Calculated properties

When Ga2AlSb3 (P3m1) is calculated with MACE-MPA-0 (machine-learned potential), the volume of the conventional unit cell (12 atoms) is 357.4 Å³.

We ran r²SCAN+D3(BJ) on SiTe2 (C2/c) and found that its cell volume is 417.0 Å³ and its number of formula units Z is 4.

When Cu6P3As (R-3m) is calculated with PET-OMat-S (machine-learned potential), the unit cell volume (hexagonal axes) is 479.8 Å³ and the number of formula units Z is 3.

We ran MEAM (force field) on NiPt (P-6m2) and found that its unit cell volume is 26.45 Å³, its number of formula units Z is 1 and its volume per atom is 13.23 Å³.

We ran PET-OMat-S (machine-learned potential) on Zr2WMo3N6 (P3m1) and found that its unit-cell volume is 129.5 Å³ and its number of atoms in the cell is 12.

We ran r2SCAN meta-GGA on Mg3Rh3Ga (Cmmm) and found that its unit-cell volume is 454.2 Å³, its number of atoms in the cell is 28 and its volume per atom is 16.22 Å³.

We ran TM on GeSi (I4/mmm) and found that its unit cell volume (4 atoms) is 67.64 Å³.

When Ba3Si2As4 (C2/c) is calculated with r2SCAN meta-GGA, the volume of the unit cell is 1106 Å³ and the number of atoms in the cell is 36.

We ran r²SCAN+rVV10 on BaSm2Te4 (Pnma) and found that its unit cell volume (Z = 4) is 1023 Å³.

We ran r2SCAN meta-GGA on Pd3Se (I-4) and found that its volume of the unit cell is 510.0 Å³ and its number of formula units Z is 8.

When Ge3Si (Cm) is calculated with DFT-LDA, the volume of the conventional unit cell is 508.8 Å³ and the number of atoms in the cell is 24.

We ran DFT-LDA on Zn2PbSeS3 (Cm) and found that its volume of the conventional unit cell (Z = 2) is 309.9 Å³ and its volume per atom is 22.14 Å³.

We ran HSE06+D3 on P2Te3 (P21/c) and found that its conventional cell volume is 527.6 Å³, its number of formula units Z is 4 and its volume per atom is 26.38 Å³.

We ran r2SCAN meta-GGA on Pd2AuGaO5 (C2/m) and found that its conventional cell volume is 1327 Å³ and its number of atoms in the cell is 108.

We ran DFT (PBEsol) on TiGeTe4 (P21212) and found that its cell volume (Z = 2) is 328.0 Å³ and its volume per atom is 27.33 Å³.

We ran DFT (PBEsol) on CsNa2P (R3m) and found that its unit cell volume (hexagonal axes) is 406.7 Å³ and its number of atoms in the cell is 12.

We ran DFT (PBEsol) on antifluorite Li2S and found that its cell volume is 180.8 Å³ and its number of formula units Z is 4.

We ran r2SCAN meta-GGA on KScF4 (P2/c) and found that its unit cell volume is 201.4 Å³, its number of atoms in the cell is 12 and its volume per atom is 16.78 Å³.

We ran r2SCAN meta-GGA on Pd3AuSn (C2/c) and found that its unit-cell volume is 328.2 Å³, its number of atoms in the cell is 20 and its volume per atom is 16.41 Å³.

We ran r2SCAN meta-GGA on LaYBC2 (I4mm) and found that its cell volume V (Z = 2) is 159.4 Å³ and its volume per atom is 15.94 Å³.

When Zn5SSe4 (I4/mmm) is calculated with BEEF-vdW, the conventional cell volume is 389.2 Å³, the number of formula units Z is 2 and the volume per atom is 19.46 Å³.

We ran r2SCAN meta-GGA on Sn2Pb5Si (P3m1) and found that its unit cell volume (8 atoms) is 297.0 Å³.

When LaNb2O6 (C2/m) is calculated with DFT (PBEsol), the volume of the unit cell (Z = 2) is 252.2 Å³.

We ran HSE06 hybrid DFT on PbNbNO2 (I4cm) and found that its volume of the unit cell (20 atoms) is 282.1 Å³.